Computed values

crystal, symmetry, method, result
rhombohedral VAlO3, R-3, GGA-PBEsol, "volume of the conventional unit cell (hexagonal axes, 30 atoms) 276.2 Å³"
α-GaAsO4, -, MACE-MPA-0 (machine-learned potential), volume of the conventional unit cell 272.5 Å³; number of atoms in the cell 18
orthorhombic Ca2SO, Pmma, MACE-MPA-0 (machine-learned potential), volume of the conventional unit cell (Z = 2) 148.7 Å³
Ta3Hg, Pm-3n, SevenNet-0 (machine-learned potential), volume of the conventional unit cell 148.4 Å³; number of atoms in the cell 8
cubic HfMnCuRh, F-43m, PET-OMat-S (machine-learned potential), volume of the conventional unit cell 249.3 Å³; number of atoms in the cell 16
Be2Al2S5, C2, r²SCAN, volume of the conventional unit cell 328.7 Å³; number of formula units Z 2
orthorhombic ZnP2, Pna21, r²SCAN, volume of the conventional unit cell 235.9 Å³; number of formula units Z 4; volume per atom 19.66 Å³
rhombohedral LiBiO3, R-3c, PBE+rVV10L, "volume of the conventional unit cell (hexagonal axes, 30 atoms) 371.3 Å³"